At the r2SCAN+U level, SnCrMgLaO₆ (Pc) shows a field gradient Vzz (Sn) of 2.69 ×10²¹ V/m² and a field gradient's asymmetry (Sn) of 0.42.
According to r2SCAN, ZnMoZrHf (P4mm) has a quadrupole coupling size (Zr) of 13.0 MHz, a highest NQR line (Zr) of 3.90 MHz, a field gradient Vzz (Mo) of 9.07 ×10²¹ V/m², a field gradient's asymmetry (Mo) of 0.00, a quadrupole coupling size (Mo) of 4.83 MHz and a highest NQR line (Mo) of 1.45 MHz.
At the r2SCAN+rVV10 level, Cs2Mg2SnTe4 (C2/m) shows an electron effective mass of 0.49 m_e.
At the PET-MAD-S 1.6 (machine-learned potential) level, PbZnP₂ (I4̄2d) shows a formation energy of -0.09 eV/atom.
According to HSE06, Pu₂BrCl₄ (R3̄m) has a calculated gap of one spin of 5.96 eV.
At the r2SCAN level, a (011̄8) slab of NaTaO₃ (sodium metatantalate) (R3̄c) shows a surface energy of 1.22 J/m2.
At the r2SCAN level, Al₄ScY (F4̄3m) shows a bulk modulus of 90 GPa.
According to r2SCAN shifted to the HSE06 gap, Ra2Ca(BO3)2 (C2/m) has a refractive index at 589 nm (nearly perpendicular to the ab plane) of 1.76, a refractive index at 589 nm (along b) of 1.82 and a refractive index at 589 nm (at 10° from a) of 1.83.
At the r2SCAN+rVV10 level, the 121Sb nuclear gamma resonance (NGR) spectrum of Ba₂GeSbSe₅ (Cmc2₁) shows an isomer shift against InSb (Sb) of -7.23 mm/s, a quadrupole coupling (Sb) of 7.02 mm/s, a field gradient Vzz (Sb) of -16.0 ×10²¹ V/m² and a field gradient's asymmetry (Sb) of 0.31.
According to r2SCAN, Ga8BiAs7 (F-43m) (at 600 K) has a cubic forces at classical thermal displacements percent of harmonic of 23 and a four phonon percent of heat carrying phonons scattering of 17.
At the r2SCAN level, ordered Mg₀.₁₂₅Zn₀.₈₇₅Se (F4̄3m) shows a density of 4.99 g/cm³, an energy above competing phases of 9 meV/atom and a cohesive energy of 2.93 eV/atom.
At the HSE06 level, neutral tin on the selenium site (site 2 of 2) in a sheet of Sn₃S₂Se₄ (27 atoms per supercell) (remark: doubtful) shows an electron affinity of 4.51 eV.